DFT results

At the r²SCAN level, Ti4Mn2Ge5 [Ibam] shows an atomic volume of 15.1 Å3/atom.
According to GGA-PBEsol, Mg6LaSc [P4/mmm] has an atomic volume of 23.9 Å3/atom.
At the GGA-PBEsol level, Mg2NaAlTe4 [I-42m] shows an atomic volume of 33.5 Å3/atom.
According to GGA-PBEsol, SrIn [C2/m] has an atomic volume of 35.1 Å3/atom.